## NiAs-type nickel(II) sulfide
PET-OMat-S (machine-learned potential) results
unit cell volume: 53.30 Å³
number of atoms in the cell: 4

## AgNb₅ [Cmmm]
DFT (r2SCAN) results
unit cell volume: 214.1 Å³
number of atoms in the cell: 12